Calculated properties

tetragonal CaFe₂Co₂ [I4/mmm] / r²SCAN / unit cell volume (10 atoms): 158.6 Å³